First-principles data

Q: What does r²SCAN give for V2Cr3Si (space group P2/m)?
A: The volume of the unit cell (30 atoms) is 370.2 Å³.

Task: estimate the SevenNet-l3i5 (machine-learned potential) result for Ca3Cu2O4Cl2 (space group I4/mmm, #139).
Answer: unit-cell volume (22 atoms) 327.3 Å³